Simulation summary

Task: estimate the r²SCAN result for Y3Sc3CoIn2 in P-62m.
Answer: convex hull distance ΔE_hull 32 meV atom⁻¹, cohesive energy per atom 4.14 eV atom⁻¹, Fermi-level density of states 0.66 per eV per atom, bare Sommerfeld coefficient 14.13 mJ/(mol K²) and theoretical density 5.10 g/cm³

Task: estimate the PBEsol+DMFT result for ScCoBN (100) in P4/nmm (8.2 Å slab).
Answer: Sommerfeld coefficient γ 5.620 mJ/(mol K²)